Computed values

Compound, Symmetry, Method, Remark, Formation energy from the elements [eV/atom]
SrMg₃SiN₄, Cm, DFT-HSE06, -, -0.9
In₃As₂P, Cmc2₁, r²SCAN+rVV10, -, -0.3
La₃Zn₃Si₂, Cmcm, DFT-r2SCAN, -, -0.6
Y3Li4Ge4, Immm, DFT-r2SCAN, -, -0.8
Au₂Sn, I4/mmm, r²SCAN+SOC, doubtful: it includes the strain energy of another functional's geometry, 0.0
Y2Sc2C2N, C2/m, DFT-r2SCAN, -, -0.9
TlPuSe₂, P6₃/mmc, r²SCAN+rVV10, -, -1.4
Sc₂PTe, R-3m, DFT-r2SCAN, -, -1.6